Formula & Space group & System & Theory & Remark & Result \\
\hline
ordered Cd$_{0.5}$Zn$_{0.5}$Se & P$\bar{4}$m2, tetragonal & - & r²SCAN+rVV10 and r²SCAN & - & effective LO phonon energy ħω_LO 28 meV \\
HfZr$_2$TiO$_8$ & I$\bar{4}$2m, tetragonal & +1% biaxial strain in the (001) plane & GW (G0W0 from r²SCAN) & - & theoretical smallest valence-to-conduction band gap at the same k-point 5.532 eV \\
CeCr(BO$_3$)$_2$ & R$\bar{3}$, rhombohedral & - & r²SCAN+U & - & theoretical bandgap energy 1.79 eV \\
Cd4SeSTe2 & I-4 & - & DFT-PBEsol & - & effective mass of electrons 0.06 m_e \\
RbH2I3O9 & P1 & - & DFT-r2SCAN & - & effective mass of electrons 2.40 m_e \\
Sc$_3$CoIn$_2$ & P4/mmm, tetragonal & +2.4% biaxial strain in the (110) plane, other dimensions held & DFT-HSE06 & - & net spin moment 0.12 μB per atom \\
ScHf6N8 & Fm-3m & - & DFT-r2SCAN & - & bulk modulus B 254 GPa \\
Th$_2$CuSi$_3$ & P$\bar{6}$m2, hexagonal & - & DFT-r2SCAN & - & 450 nm reflectance 58 %; 550 nm reflectance 56 %; 633 nm reflectance 57 %; 650 nm reflectance 57 % \\
orthorhombic Fr$_{2}$Se$_{3}$U & Cmcm & - & r²SCAN+rVV10 & - & theoretical bandgap energy 0.79 eV \\
Li3TaO4 & I-42m & - & DFT-HSE06 & - & lowest optical phonon frequency at Γ (imaginary shown as negative) 254.1 cm-1 \\
magnesium fluoroborate & C2/m, monoclinic & - & r²SCAN+rVV10 & - & absolute value of the nuclear quadrupole coupling constant of boron 0.790 MHz; highest-frequency B NQR line 0.395 MHz \\
YPtAs & P6$_3$/mmc, hexagonal & - & DFT-r2SCAN & - & theoretical band-gap energy (incl. SOC) 0.00 eV \\
SnGeS$_3$ & P2$_1$/c, monoclinic & vacant germanium site & r²SCAN+rVV10 with HSE06 band edges & further charges may be stable & (+2/0) CTL above the VBM 0.55 eV; (+2/0) CTL below the CBM 1.61 eV; (0/−2) CTL above the VBM 0.66 eV; (0/−2) CTL below the CBM 1.51 eV; (−2/−4) CTL above the VBM 0.81 eV; (−2/−4) CTL below the CBM 1.35 eV \\
C$_{20}$H$_{14}$OS & P2$_1$/m, monoclinic & - & r²SCAN+rVV10 shifted to the HSE06 gap & - & refractive index along the b axis at 589 nm 1.65; principal index of refraction at λ = 589 nm with vibration direction 6° from c 2.59; index of refraction at 589 nm approximately perpendicular to the bc-plane 3.87 \\
Ba$_2$Mg$_4$AgGe$_3$ & P$\bar{4}$m2, tetragonal & - & DFT-r2SCAN & - & average QTAIM charge of Ba 1.21 e; average QTAIM charge of Mg 1.47 e; average QTAIM charge of Ag -1.14 e; average QTAIM charge of Ge -2.39 e \\
Fd-3m LaRh2(100) on Pnma Sb2S3(100) & - & - & r²SCAN+rVV10 & this method failed a lab check: work of separation & separation work 2.78 J/m2 \\